Calculated properties

compound  space group  functional  calculated excess of the least direct gap over the band gap in GLLB-SC [eV]
PbCl2-type stannous chloride  -  GLLB-SC  0.01
GaSiSe  #166  GLLB-SC  0.00